Computed values

Crystal & Symmetry & Method & Result \\
\hline
TaWMo2Co12 & P-6m2 & DFT (PBEsol) & energy of formation -0.2 eV/atom \\
Ca3Cu4Ga2 & C2/m & r2SCAN meta-GGA & elastic constant (C11) 88.8 GPa; elastic constant (C12) 25.7 GPa; elastic constant (C13) 37.0 GPa; elastic constant (C22) 143 GPa; elastic constant (C23) 47.5 GPa; elastic constant (C33) 109 GPa \\